Computed values

| formula | space group | theory | remark | result |
|---|---|---|---|---|
| Ti3NbGaGe7 | C2, monoclinic | DFT (r2SCAN) | - | net magnetic moment 0.00 μB per formula unit |
| Er8WMo7O24 | P-1 | r2SCAN+U | 4f moments left out | magnetic moment 0.00 μB per formula unit |
| PaSc3Pd12 | P4/mmm, tetragonal | DFT (r2SCAN) | - | magnetic moment per formula unit 0.00 μB |
| Cu2MnSb | R-3m, rhombohedral | DFT (r2SCAN) | - | net moment 0.00 μB/formula unit |
| InGaSe2 | Cm | rev-vdW-DF2 | - | net moment per formula unit 0.00 μB |
| CoNiSi | F-43m, cubic | DFT-PBEsol | doubtful; another spin order may be lower | magnetic moment 1.40 μB per formula unit |
| FeIr3 | I4/mmm, tetragonal | PBEsol+SOC | - | magnetic moment 2.82 μB/formula unit |
| Rh2Au3 | I4/mmm | r2SCAN+rVV10 | another spin order may be lower | total spin moment 1.95 μB/formula unit |
| Li2HgBi | Fm-3m | r2SCAN+rVV10 | - | magnetic moment 0.00 μB/formula unit |
| PbMn2Cl6 | P-31m | r2SCAN+rVV10 | other calculations of this phase find no net moment | total magnetic moment per formula unit 10.00 μB |
| CoPt2Cu | C2/m | DFT-PBEsol | another spin order may be lower | total magnetic moment per formula unit 2.24 μB |
| IrAsS | Pca21, orthorhombic | r2SCAN+rVV10 | - | total spin moment 0.00 μB per formula unit |
| Mn3Pt7 | C2/m, monoclinic | DFT (r2SCAN) | - | magnetic moment 0.00 μB per formula unit |
| BaPb2CoO5 | I4/mcm, tetragonal | DFT (r2SCAN) | - | magnetic moment 0.00 μB/formula unit |
| Co3Fe | Pm-3m, cubic | DFT-PBE | - | total magnetic moment per formula unit 7.43 μB |
| molybdenum dioxide (MoO2) | P63/mmc, hexagonal | HSE06+D3 | - | magnetic moment 0.00 μB per formula unit |
| TlAg5Se3 | P4/nbm, tetragonal | DFT-PBE | - | total magnetic moment per formula unit 0.00 μB |
| Ca2La4Ni3N6 | I4mm, tetragonal | DFT (r2SCAN) | - | magnetic moment 0.00 μB/formula unit |
| Li3Cr2ZrS6 | C2/m, monoclinic | DFT (r2SCAN) | - | total magnetic moment 0.00 μB per formula unit |
| dipotassium tellurate (K2TeO4) | Pnma, orthorhombic | DFT (r2SCAN) | - | total spin moment per formula unit 0.00 μB |
| ScCo3Si2 | P6/mmm, hexagonal | DFT-PBE | - | magnetic moment per formula unit 0.00 μB |
| Co2Be2H | P4/mmm, tetragonal | DFT (r2SCAN) | - | net moment per formula unit 0.00 μB |
| SrMgZr7O16 | P1 | DFT (LDA) | - | net moment 0.00 μB/formula unit |
| TiTaRe2 | Fm-3m, cubic | DFT-PBEsol | - | net moment per formula unit 0.00 μB |